PET-OMat-S (machine-learned potential) predicts that CoPt3Ni4Si8 (Pm) has a conventional cell volume (Z = 1) of 213.8 Å³ and a volume per atom of 13.36 Å³.
DFT-r2SCAN gives AgCs₃O₁₂P₄ (P1, triclinic) a unit cell volume of 361.2 Å³ and a number of atoms in the cell of 20.